Simulation summary

## YSc2InN4 (Cccm)
PET-MAD-S 1.6+D3(BJ) (machine-learned potential) results
unit cell volume (32 atoms): 397.1 Å³